Simulation summary

We ran PET-OMAD-S (machine-learned potential) on half-Heusler IrSbZr and found that its volume of the conventional unit cell (Z = 4) is 249.5 Å³. We ran r2SCAN on FeRh7 in Fm-3m and found that its volume of the conventional unit cell (32 atoms) is 435.5 Å³.